Simulation summary

- CaPbInCl5 (#15): r2SCAN+rVV10 minimum Ca–Cl interatomic distance 2.72 Å, minimum Pb–Cl interatomic distance 2.72 Å, minimum In–Cl interatomic distance 3.04 Å
- CeHg2Co3F12 (#12): r2SCAN+U spontaneous magnetization 0.10 T
- rock-salt AmS: r2SCAN minimum Am–S interatomic distance 2.89 Å
- FePSe (#14): r2SCAN specific heat capacity at constant volume cV (T = 298 K) 0.388 J/g·K